Simulation summary

1. Ag2Cu5Ni [Cm, monoclinic]: PBEsol cell volume 202.8 Å³, number of formula units Z 2
2. ZnIn2SnO6 [P-6m2]: PET-OMAD-S (machine-learned potential) cell volume 126.7 Å³, number of atoms in the cell 10, volume per atom 12.67 Å³